We ran r2SCAN meta-GGA on the niobium aluminum antimonide Nb4AlSb2 (I4/mcm, #140) and found that its mean energy for a set of vacant lattice sites is 2.59 eV. When Ca2IrCu intermetallic (R3m, #160) is calculated with r2SCAN+rVV10, the mean energy for a set of vacant lattice sites is 1.74 eV.